KTi2F7 in #139 was studied in r2SCAN+U, where its conventional cell volume equals 254.6 Å³ and its number of atoms in the cell equals 20. TiTaO4 in #109 was studied in r2SCAN+U, where its conventional cell volume equals 274.3 Å³, its number of atoms in the cell equals 24 and its volume per atom equals 11.43 Å³. Within r2SCAN meta-GGA, B3 magnesium sulfide is found to have a conventional cell volume of 181.5 Å³ and a number of formula units Z of 4. Within r2SCAN+rVV10, CdBi2O4 in #12 is found to have a conventional cell volume (14 atoms) of 215.3 Å³ and a volume per atom of 15.38 Å³. Within DFT (PBEsol), Ag2SiS2Se in #44 is found to have a conventional cell volume (12 atoms) of 261.7 Å³. Within rVV10, tungsten oxytetrafluoride in #15 is found to have a conventional cell volume of 1425 Å³ and a number of formula units Z of 16. Within MACE-MPA-0 (machine-learned potential), Co2CuAl in #225 is found to have a conventional cell volume (Z = 4) of 185.6 Å³. Within PET-OMat-S (machine-learned potential), ordered Mg0.4Hg0.6Se0.2Te0.8 in #71 is found to have a conventional cell volume (20 atoms) of 546.1 Å³. Within rVV10, CS14 in #166 is found to have a conventional cell volume (hexagonal axes, Z = 3) of 1143 Å³. Within r2SCAN meta-GGA, ScTi3Mn2Fe6 in #156 is found to have a conventional cell volume (Z = 1) of 166.1 Å³ and a volume per atom of 13.84 Å³. defect chalcopyrite CdAl2Te4 in I-4 was studied in DFT (PBE), where its conventional cell volume (14 atoms) equals 472.4 Å³. zinc silicon arsenide in #123 was studied in DFT (PBEsol), where its conventional cell volume (4 atoms) equals 67.26 Å³. Within r2SCAN+rVV10, InBi2 in #11 is found to have a conventional cell volume of 191.1 Å³ and a number of atoms in the cell of 6. NiGa3 in #136 was studied in DFT-LDA, where its conventional cell volume equals 243.6 Å³, its number of formula units Z equals 4 and its volume per atom equals 15.23 Å³. HfSiC2 in R3m was studied in DFT-LDA, where its conventional cell volume (hexagonal axes) equals 152.7 Å³, its number of formula units Z equals 3 and its volume per atom equals 12.72 Å³. ordered ZnS0.5Se0.5 in #26 was studied in DFT (PBEsol), where its conventional cell volume equals 166.3 Å³, its number of atoms in the cell equals 8 and its volume per atom equals 20.78 Å³. Within DFT (PBEsol), theta-Al2Cu is found to have a conventional cell volume of 176.6 Å³ and a number of formula units Z of 4. AlIn2P2As in I-4m2 was studied in DFT (PBE), where its conventional cell volume equals 303.2 Å³ and its number of formula units Z equals 2. Within PET-OMat-S (machine-learned potential), VZnAl2 in #119 is found to have a conventional cell volume of 116.5 Å³ and a number of formula units Z of 2. Within DFT (PBEsol), BAlP2 in #115 is found to have a conventional cell volume (8 atoms) of 125.2 Å³. Within HSE12, CuAu-type MnRh is found to have a conventional cell volume (2 atoms) of 29.41 Å³ and a volume per atom of 14.71 Å³. Within r2SCAN meta-GGA, Ti16Si31As in #5 is found to have a conventional cell volume of 1345 Å³ and a number of formula units Z of 2. CaCuBi in #129 was studied in DFT (PBEsol), where its conventional cell volume (6 atoms) equals 141.7 Å³. Within DFT (PBE), NbB6 in Pm-3m is found to have a conventional cell volume (Z = 1) of 67.76 Å³.